r2SCAN meta-GGA predicts that orthorhombic Zr2Rh5In (Pbam) has a states at the Fermi level per eV per atom of its element (Zr 4d) of 0.20, a states at the Fermi level per eV per atom of its element (Rh 4d) of 0.74, a states at the Fermi level per eV per atom of its element (In 5s) of 0.021 and a states at the Fermi level per eV per atom of its element (In 5p) of 0.21.

r2SCAN meta-GGA predicts that orthorhombic ordered Au7Sb0.5As0.5 (Amm2) has a states at the Fermi level per eV per atom of its element (Au 5d) of 0.076, a states at the Fermi level per eV per atom of its element (Sb 5s) of 0.070, a states at the Fermi level per eV per atom of its element (Sb 5p) of 0.37, a states at the Fermi level per eV per atom of its element (As 4s) of 0.031 and a states at the Fermi level per eV per atom of its element (As 4p) of 0.49.

r2SCAN meta-GGA predicts that tetragonal Sc5ZrPd4 (P4/mmm) has a states at the Fermi level per eV per atom of its element (Sc 3d) of 0.70, a states at the Fermi level per eV per atom of its element (Zr 4d) of 1.19 and a states at the Fermi level per eV per atom of its element (Pd 4d) of 0.16.

r2SCAN meta-GGA predicts that orthorhombic Pd3PtBi2 (Immm) has a states at the Fermi level per eV per atom of its element (Pd 4d) of 0.44, a states at the Fermi level per eV per atom of its element (Pt 5d) of 0.66, a states at the Fermi level per eV per atom of its element (Bi 6s) of 0.062 and a states at the Fermi level per eV per atom of its element (Bi 6p) of 0.52.

r2SCAN meta-GGA gives Mg3AgGa12 (P4/mmm) a states at the Fermi level per eV per atom of its element (Ag 4d) of 0.066, a states at the Fermi level per eV per atom of its element (Ga 4s) of 0.11 and a states at the Fermi level per eV per atom of its element (Ga 4p) of 0.26.

r2SCAN meta-GGA gives tetragonal Ti2FeNiPt2Al2 (P-4m2) a states at the Fermi level per eV per atom of its element (Ti 3d) of 0.68, a states at the Fermi level per eV per atom of its element (Fe 3d) of 0.59, a states at the Fermi level per eV per atom of its element (Ni 3d) of 0.74, a states at the Fermi level per eV per atom of its element (Pt 5d) of 0.26 and a states at the Fermi level per eV per atom of its element (Al 3p) of 0.23.

r2SCAN meta-GGA gives YScAgAu (P4mm) a states at the Fermi level per eV per atom of its element (Y 4d) of 0.77, a states at the Fermi level per eV per atom of its element (Sc 3d) of 0.85, a states at the Fermi level per eV per atom of its element (Ag 4d) of 0.057 and a states at the Fermi level per eV per atom of its element (Au 5d) of 0.073.

r2SCAN meta-GGA gives tetragonal BaCuGaGe2 (I-4m2) a states at the Fermi level per eV per atom of its element (Ba 5d) of 0.12, a states at the Fermi level per eV per atom of its element (Cu 3d) of 0.075, a states at the Fermi level per eV per atom of its element (Ga 4s) of 0.074, a states at the Fermi level per eV per atom of its element (Ga 4p) of 0.076, a states at the Fermi level per eV per atom of its element (Ge 4s) of 0.021 and a states at the Fermi level per eV per atom of its element (Ge 4p) of 0.21.

r2SCAN meta-GGA gives tetragonal Ca2CuAu4Si3 (P-4m2) a states at the Fermi level per eV per atom of its element (Ca 3d) of 0.27, a states at the Fermi level per eV per atom of its element (Cu 3d) of 0.082, a states at the Fermi level per eV per atom of its element (Au 5d) of 0.10 and a states at the Fermi level per eV per atom of its element (Si 3p) of 0.42.

r2SCAN meta-GGA predicts that Ba2Ni2Ga (C2/c) has a states at the Fermi level per eV per atom of its element (Ba 5d) of 0.34, a states at the Fermi level per eV per atom of its element (Ni 3d) of 0.45, a states at the Fermi level per eV per atom of its element (Ga 4s) of 0.032 and a states at the Fermi level per eV per atom of its element (Ga 4p) of 0.48.

r2SCAN meta-GGA gives orthorhombic ScTaRu (Cmcm) a states at the Fermi level per eV per atom of its element (Sc 3d) of 0.43, a states at the Fermi level per eV per atom of its element (Ta 5d) of 1.22 and a states at the Fermi level per eV per atom of its element (Ru 4d) of 0.45.

r2SCAN+rVV10 gives orthorhombic Sn3SeS3 (Cmcm) a states at the Fermi level per eV per atom of its element (Sn 5s) of 0.26, a states at the Fermi level per eV per atom of its element (Sn 5p) of 0.13, a states at the Fermi level per eV per atom of its element (Se 4p) of 0.42 and a states at the Fermi level per eV per atom of its element (S 3p) of 0.32.

r2SCAN meta-GGA gives hexagonal SrHfCu4Al2 (P-6m2) a states at the Fermi level per eV per atom of its element (Sr 4d) of 0.52, a states at the Fermi level per eV per atom of its element (Hf 5d) of 0.78, a states at the Fermi level per eV per atom of its element (Cu 3d) of 0.077 and a states at the Fermi level per eV per atom of its element (Al 3p) of 0.36.

r2SCAN meta-GGA predicts that hexagonal ordered Mg2PdGe0.5Si0.5 (P-6m2) has a states at the Fermi level per eV per atom of its element (Pd 4d) of 0.16, a states at the Fermi level per eV per atom of its element (Ge 4s) of 0.040, a states at the Fermi level per eV per atom of its element (Ge 4p) of 0.48 and a states at the Fermi level per eV per atom of its element (Si 3p) of 0.52.

r2SCAN meta-GGA gives tetragonal Sc4Ni5Zn (P4/mmm) a states at the Fermi level per eV per atom of its element (Sc 3d) of 0.49, a states at the Fermi level per eV per atom of its element (Ni 3d) of 0.43 and a states at the Fermi level per eV per atom of its element (Zn 3d) of 0.005.

r2SCAN meta-GGA predicts that Y2CoRhAl4 (Amm2) has a states at the Fermi level per eV per atom of its element (Y 4d) of 0.77, a states at the Fermi level per eV per atom of its element (Co 3d) of 0.95, a states at the Fermi level per eV per atom of its element (Rh 4d) of 0.33 and a states at the Fermi level per eV per atom of its element (Al 3p) of 0.44.

r2SCAN meta-GGA predicts that monoclinic SrPdAl11 (C2/m) has a states at the Fermi level per eV per atom of its element (Sr 4d) of 0.30, a states at the Fermi level per eV per atom of its element (Pd 4d) of 0.18 and a states at the Fermi level per eV per atom of its element (Al 3p) of 0.23.

r2SCAN meta-GGA predicts that tetragonal CrPt8 (I4/mmm) has a states at the Fermi level per eV per atom of its element (Cr 3d) of 1.88 and a states at the Fermi level per eV per atom of its element (Pt 5d) of 1.36.

r2SCAN meta-GGA predicts that orthorhombic Y6RuIr5 (Immm) has a states at the Fermi level per eV per atom of its element (Y 4d) of 0.15, a states at the Fermi level per eV per atom of its element (Ru 4d) of 0.38 and a states at the Fermi level per eV per atom of its element (Ir 5d) of 0.31.

r2SCAN meta-GGA gives monoclinic La3NiAu (C2/m) a states at the Fermi level per eV per atom of its element (La 5d) of 0.84, a states at the Fermi level per eV per atom of its element (La 4f) of 0.083, a states at the Fermi level per eV per atom of its element (Ni 3d) of 0.23 and a states at the Fermi level per eV per atom of its element (Au 5d) of 0.070.

r2SCAN meta-GGA predicts that cubic U3Rh3Sb4 (I-43d) has a states at the Fermi level per eV per atom of its element (U 6d) of 0.56, a states at the Fermi level per eV per atom of its element (U 5f) of 1.64, a states at the Fermi level per eV per atom of its element (Rh 4d) of 0.50, a states at the Fermi level per eV per atom of its element (Sb 5s) of 0.022 and a states at the Fermi level per eV per atom of its element (Sb 5p) of 0.40.

r2SCAN meta-GGA predicts that tetragonal Ca2Ni3PtAs4 (P-4m2) has a states at the Fermi level per eV per atom of its element (Ca 3d) of 0.24, a states at the Fermi level per eV per atom of its element (Ni 3d) of 0.65, a states at the Fermi level per eV per atom of its element (Pt 5d) of 0.56, a states at the Fermi level per eV per atom of its element (As 4s) of 0.050 and a states at the Fermi level per eV per atom of its element (As 4p) of 0.37.

r2SCAN meta-GGA gives tetragonal YCrMnSi2 (I-4m2) a states at the Fermi level per eV per atom of its element (Y 4d) of 0.24, a states at the Fermi level per eV per atom of its element (Cr 3d) of 0.65, a states at the Fermi level per eV per atom of its element (Mn 3d) of 0.31 and a states at the Fermi level per eV per atom of its element (Si 3p) of 0.15.

r2SCAN meta-GGA gives tetragonal MgFe4Sn6 (I-42m) a states at the Fermi level per eV per atom of its element (Fe 3d) of 0.64, a states at the Fermi level per eV per atom of its element (Sn 5s) of 0.047 and a states at the Fermi level per eV per atom of its element (Sn 5p) of 0.25.

r2SCAN meta-GGA predicts that AgRhIO6 (P-31c) has a states at the Fermi level per eV per atom of its element (Ag 4d) of 0.57, a states at the Fermi level per eV per atom of its element (Rh 4d) of 1.02, a states at the Fermi level per eV per atom of its element (I 5p) of 0.045 and a states at the Fermi level per eV per atom of its element (O 2p) of 0.18.

r2SCAN meta-GGA predicts that orthorhombic La4SnGeO (Cmcm) has a states at the Fermi level per eV per atom of its element (O 2p) of 0.068.

r2SCAN meta-GGA gives monoclinic Ba2SrPt2 (C2/m) a states at the Fermi level per eV per atom of its element (Ba 5d) of 0.42, a states at the Fermi level per eV per atom of its element (Sr 4d) of 0.37 and a states at the Fermi level per eV per atom of its element (Pt 5d) of 0.084.

r2SCAN meta-GGA gives orthorhombic MgZr5 (Cmmm) a states at the Fermi level per eV per atom of its element (Zr 4d) of 1.06.

r2SCAN meta-GGA gives hexagonal CaPt6Ga4 (P-6m2) a states at the Fermi level per eV per atom of its element (Ca 3d) of 0.27, a states at the Fermi level per eV per atom of its element (Pt 5d) of 0.25, a states at the Fermi level per eV per atom of its element (Ga 4s) of 0.069 and a states at the Fermi level per eV per atom of its element (Ga 4p) of 0.25.

r2SCAN meta-GGA predicts that orthorhombic SmFeB4 (Pbam) has a states at the Fermi level per eV per atom of its element (Sm 5d) of 0.17, a states at the Fermi level per eV per atom of its element (Fe 3d) of 0.67 and a states at the Fermi level per eV per atom of its element (B 2p) of 0.092.

r2SCAN meta-GGA gives Ti4AuSiC2 (P-6m2) a states at the Fermi level per eV per atom of its element (Ti 3d) of 0.82, a states at the Fermi level per eV per atom of its element (Au 5d) of 0.067, a states at the Fermi level per eV per atom of its element (Si 3p) of 0.12 and a states at the Fermi level per eV per atom of its element (C 2p) of 0.077.

r2SCAN meta-GGA gives orthorhombic Ir2PtZn4 (Cmmm) a states at the Fermi level per eV per atom of its element (Ir 5d) of 0.63, a states at the Fermi level per eV per atom of its element (Pt 5d) of 0.33 and a states at the Fermi level per eV per atom of its element (Zn 3d) of 0.020.